Simulation summary

PBEsol+DMFT at 600 K with a fixed double counting predicts that Fe$_5$Co$_3$Ni$_2$ in P4/mmm has a magnetic-ion contribution to the states at the poorer edge of the DMFT gap (0 if there is no gap or a wide band sets it) of 0.00 % and an average long-lived magnetic moment of the Fe atoms from DMFT of 2.42 μ_B.
DFT (r2SCAN) gives Fe$_8$Ni in I4/mmm (remark: metallic, and in good metals electrons carry most of the heat) an electronic contribution to the thermal conductivity (WF law, PBEsol, 300 K) of 76 W/mK, a bulk-to-shear modulus ratio of 2.25, a longitudinal sound velocity v$_L$ of 6.07 km/s, a shear wave velocity of 3.20 km/s, a Debye sound velocity v$_D$ of 3.58 km/s, a Debye temperature of 471 K and a minimum phonon thermal conductivity of 1.4 W/mK.
MS-PBEl predicts that the (110) surface of Y5Ag in P4/mmm (5.0 Å film) has a work function Φ of 2.7 eV.
DFT (r2SCAN) predicts that Y$_4$ZrAl$_5$ in P4/mmm has a spectral width of the indefinite-permittivity range of 0.00 eV and a mean imaginary dielectric constant ε₂ due to interband transitions at wavelengths of 800 to 2500 nm of 26.
DFT (r2SCAN) predicts that Nb$_3$Rh$_4$Zn in Pmma has a mean Nb Bader volume of 13.3 Å^3, a mean Rh Bader volume of 17.3 Å^3 and a mean Zn Bader volume of 11.9 Å^3.
r2SCAN+U predicts that SnVO$_2$ in C2/m has a density of states at the Fermi level with spin-orbit coupling of 0.11 per eV per atom.
HSE06 + spin-orbit coupling gives ordered SnSe$_{1.5}$S$_{0.5}$ in P-1 a thermoelectric power of the undoped crystal along its lowest-resistivity direction at 600 K of -451 uV/K, a thermoelectric power of the undoped crystal along its lowest-resistivity direction at 900 K of -369 uV/K, an intrinsic thermopower along the second most conductive direction at 600 K of -587 uV/K, an intrinsic thermopower along the second most conductive direction at 900 K of -464 uV/K, a Seebeck coefficient S of the undoped material at 600 K along the principal axis of lowest conductivity of -464 uV/K and a Seebeck coefficient S of the undoped material at 900 K along the principal axis of lowest conductivity of -327 uV/K.
BEEF-vdW predicts that Pt$_2$AgIn$_4$ in R-3m has a calculated band gap of 0.0 eV.
DFT (PBEsol) gives Hf$_2$Zr$_3$N$_4$ in P-3m1 (at 12 GPa) (remark: doubtful) a D(E) averaged from about 0.2 eV below to about 0.2 eV above E$_F$ of 0.451 states/eV per atom.
DFT (PBEsol) gives Al$_3$NbO$_7$ in Cmcm (remark: doubtful) a directional harmonic mean hole mass ⟨1/m$_h$*⟩⁻¹ of 1.990 m0.
r2SCAN + spin-orbit coupling predicts that beta1-Cu$_3$Al (remark: The undoped crystal's own electrons and holes change the coefficient by 10 μV/K or more up to 10²¹ per cm³ at 300 K, up to 10²¹ at 600 K and up to 10²¹ at 900 K, and the second set's often at heavier doping and lower temperature too. Those values hang on the overlap, and on giving electrons and holes the same relaxation time. r2SCAN can close a real gap) has a S$_{undoped}$(300 K) of 0 uV/K, a S$_{undoped}$(600 K) of 0 uV/K and a S$_{undoped}$(900 K) of 0 uV/K.
DFT (r2SCAN) gives Zr$_5$Te$_4$ in I4/m a superconducting gap Δ of 0.061 meV, a London length λ$_L$ of 94 nm, a coherence length in the superconducting state of 730 nm, an electronic specific heat coefficient γ including electron-phonon enhancement of 20 mJ/(K² mol of formula units), a density of states at the Fermi level for both spins of 0.67 per eV per atom and a ħω_p of 2.5 eV.
DFT (r2SCAN) predicts that ScMgPd$_2$ in Fm-3m has an ε′(633 nm) of -2.7 and an imaginary part of the dielectric function at 633 nm of 9.0.
DFT (r2SCAN) predicts that Na$_2$YSbTe$_4$ in P2/m (on the lattice of Na2LaSbTe4) has an avg. NN distance r$_{NN}$ of 3.172 angstrom and a mean bond length between the Y site and its 6 nearest neighbours of 3.131 angstrom.
r2SCAN with HSE06 band edges gives a vanadium-on-Ti substitution in Ti(SeO$_3$)$_2$ in P2$_1$/c (in the growth that favours it most) a defect formation energy at mid-gap of 0.17 eV.
r2SCAN + spin-orbit coupling gives Zr$_5$FeSn$_3$ in P6$_3$/mcm a spin-only saturation magnetization μ₀M_s of 0.07 T.
r2SCAN with hybrid band edges predicts that amorphous Si0.7Y0.3O1.85 on GaN (remark: a learned potential made the glass; this method failed a lab check: barrier for electrons) has a conduction-band offset ΔE$_c$ (insulator relative to the semiconductor) of 3.25 eV.
DFT (r2SCAN) gives ScMgPtCu in F-43m a density of states at the Fermi level of 0.53 per eV per atom.
DFT (r2SCAN) gives La$_2$AuGe$_3$ in Fmmm an interband imaginary permittivity ε″ at 0.5 eV of 53, an interband imaginary permittivity ε″ at 0.75 eV of 25, an interband imaginary permittivity ε″ at 1 eV of 27, an interband imaginary permittivity ε″ at 1.25 eV of 25, an interband imaginary permittivity ε″ at 1.5 eV of 25 and an interband imaginary permittivity ε″ at 2 eV of 18.
r2SCAN+rVV10 gives C$_{13}$H$_{17}$NO$_4$ in P-1 a N 2p orbital occupancy per atom of 3.8 and an occupied N 2p band centre relative to the VBM of -4.96 eV.
hybrid DFT (HSE06) gives Li on Cd's site in AgCuCdSiTe4 in I-4 an ε(0/−) − E$_v$ of 0.04 eV and an E$_c$ − ε(0/−) of 1.13 eV.
hybrid DFT (HSE06) predicts that kilchoanite (Ca$_3$Si$_2$O$_7$) has a calculated band gap of 6.4 eV.
r2SCAN+rVV10 predicts that a sheet of NiS2 has an ionization potential of 5.5 eV.
r2SCAN+rVV10 gives cubic Ge(110) with a cubic SiGe(110) overlayer a separation work of 2.87 J/m^2, a shortest film–substrate distance of 2.40 angstrom and an interfacial dipole energy of 0.0213 eV.
hybrid DFT (HSE06) gives a C-on-Si substitution in glassy Si–N–O (40 at.% Si, 40 at.% N and 20 at.% O) (remark: this method missed its lab check in oxides; a learned potential made the glass) a standard deviation over sites of the vertical charge transition level above the VBM, charge 0 to -1 of 0.74 eV and a standard deviation over sites of the vertical charge transition level above the VBM, charge -1 to 0 of 0.59 eV.
DFT (r2SCAN) gives CaGeF in R-3m a single-axis rms displacement u$_{rms}$ (Ca, 298 K) of 0.096 angstrom, a single-axis rms displacement u$_{rms}$ (Ge, 298 K) of 0.086 angstrom and a single-axis rms displacement u$_{rms}$ (F, 298 K) of 0.106 angstrom.
r2SCAN + spin-orbit coupling gives CrB-type TaB (remark: The undoped crystal's own electrons and holes change the coefficient by 10 μV/K or more up to 10²¹ per cm³ at 300 K, up to 10²¹ at 600 K and up to 10²¹ at 900 K, and the second set's often at heavier doping and lower temperature too. Those values, of which some even have their sign reversed, hang on the overlap, and on giving electrons and holes the same relaxation time. r2SCAN can close a real gap. HSE06 gives these bands no gap) an intrinsic carrier density at room temperature of 2.9e+21 cm⁻³, an intrinsic carrier density at 600 K of 3e+21 cm⁻³ and an intrinsic carrier density at 900 K of 3e+21 cm⁻³.
DFT (PBEsol) gives ordered MgHfAs$_{0.5}$P$_{1.5}$ in Pm (at 1.5 GPa) a lowest Γ-point phonon frequency excluding acoustic modes (imaginary reported as negative) of 57.18 cm^-1.
DFT (r2SCAN) predicts that CrSn$_3$(PO$_4$)$_6$ in R3 has a valence-band hole effective mass within the ab plane of 16 m0 and a m$_h$* along c of 4.2 m0.
r2SCAN with HSE06 band edges gives a Si-on-C antisite in 4H-SiC (site 2a at 0 0 0.19, in the growth that favours it most) a defect formation energy at mid-gap of 3.72 eV.
DFT (r2SCAN) predicts that ordered In$_{0.5}$Al$_{0.25}$Ga$_{0.25}$As$_{0.5}$Sb$_{0.5}$ in Pm has a lowest Γ-point phonon frequency excluding acoustic modes (imaginary reported as negative) of 44.43 cm^-1.
DFT (r2SCAN) predicts that FeSn3 in I41/acd has a Fe 3d PDOS at E$_F$ (states/eV/Fe atom) of 0.69, a Sn 5s PDOS at E$_F$ (states/eV/Sn atom) of 0.056 and a Sn 5p PDOS at E$_F$ (states/eV/Sn atom) of 0.23.